* Mg2Zr2Al [No. 139]: HSE06 cell volume 210.9 Å³, number of formula units Z 2
* β-dicalcium silicate [No. 14]: r²SCAN cell volume 343.3 Å³, number of formula units Z 4, volume per atom 12.26 Å³
* Ti6MoAl5 [No. 65]: PBEsol cell volume 375.8 Å³, number of formula units Z 2
* LiBaP7 [No. 40]: r²SCAN cell volume (36 atoms) 879.5 Å³
* lanthanum bismuthide (LaBi) [No. 225]: PBE cell volume 295.5 Å³, number of atoms in the cell 8
* Rb2Se3 [No. 36]: r2SCAN+rVV10 cell volume 660.6 Å³, number of formula units Z 4
* almandine (Fe3Al2Si3O12): r2SCAN+U cell volume (160 atoms) 1534 Å³, volume per atom 9.590 Å³
* Sn2SbTeSe3 [C2]: SevenNet-0 (machine-learned potential) cell volume 872.3 Å³, number of formula units Z 4
* In2BP2As [No. 8]: PET-OMat-S (machine-learned potential) cell volume 256.8 Å³, number of atoms in the cell 12, volume per atom 21.40 Å³
* SrCaF4 [No. 123]: PET-MAD-S 1.6+D3(BJ) (machine-learned potential) cell volume 88.19 Å³, number of atoms in the cell 6
* Ga2NP [No. 8]: PBEsol cell volume (Z = 4) 245.9 Å³
* AcSbS3 [No. 33]: r2SCAN+rVV10 cell volume (Z = 4) 530.4 Å³
* SrGdZn2Ga2 [No. 164]: r²SCAN cell volume 135.5 Å³, number of atoms in the cell 6
* Al2Ge [No. 74]: r²SCAN cell volume 668.5 Å³, number of atoms in the cell 36
* AuNi3 [Pm-3m]: PBE cell volume 50.62 Å³, number of formula units Z 1
* PdV [No. 221]: HSE06 cell volume (Z = 1) 30.90 Å³
* InGa2AlAs4 [P-42m]: HSE06 cell volume 193.9 Å³, number of atoms in the cell 8
* Ti3Rh2Pt [No. 65]: r²SCAN cell volume 179.5 Å³, number of atoms in the cell 12
* BaPt [No. 194]: rev-vdW-DF2 cell volume 120.5 Å³, number of formula units Z 2, volume per atom 30.13 Å³
* NiCu6Ru2 [No. 71]: PET-OMat-S (machine-learned potential) cell volume 221.3 Å³, number of formula units Z 2
* Sn2SeTe [R-3m]: PBE cell volume (hexagonal axes) 725.0 Å³, number of formula units Z 6, volume per atom 30.21 Å³
* SiZrGe2O8 [Pmm2]: PBE+D3(BJ) cell volume (Z = 1) 131.3 Å³
* B2 NiTi [Pm-3m]: r²SCAN cell volume 26.70 Å³, number of formula units Z 1
* Sr2ScAsO6 [No. 225]: HSE06 cell volume (Z = 4) 473.6 Å³
* TiNb4GaSn2 [No. 140]: r²SCAN cell volume (32 atoms) 580.8 Å³
* TaCo2Al5 [No. 139]: LDA cell volume (Z = 2) 210.4 Å³
* CsCu2VSe4 [No. 40]: r2SCAN+rVV10 cell volume 827.5 Å³, number of atoms in the cell 32, volume per atom 25.86 Å³
* MgTiS3 [No. 15]: PBEsol cell volume 848.2 Å³, number of atoms in the cell 40, volume per atom 21.20 Å³
* MoP [Pnma]: HSE06 cell volume (Z = 4) 113.5 Å³
* InGaAl2P4 [No. 111]: TM cell volume (8 atoms) 170.7 Å³, volume per atom 21.34 Å³
* Li4InO2 [No. 164]: r²SCAN cell volume 820.1 Å³, number of atoms in the cell 77
* Ta6Mn23 [Fm-3m]: r²SCAN cell volume 1627 Å³, number of atoms in the cell 116